crystal; symmetry; functional; result
Pb₄SSeTe₂; C2, monoclinic; PET-OMAD-S (machine-learned potential); "volume of the unit cell 975.1 Å³; number of formula units Z 4"
PtWSe4; C2/m; r2SCAN+rVV10; cell volume V (12 atoms) 270.1 Å³